Laboratory data

In the laboratory, YbAs (low carrier concentration) shows a Sommerfeld coefficient of 270 mJ/(mol K²). In the laboratory, Cu3Au (ordered) shows a Sommerfeld coefficient of 2.6 mJ/(mol K²).